Simulation summary

MnCs$_{2}$O$_{3}$ (space group Cmce, orthorhombic) | r2SCAN+U (remark: the magnetic order is undecided) | largest atomic moment: 2.50 μB | magnetisation: 0.27 T | lead of parallel spins over the best other order: 0.0 meV per magnetic atom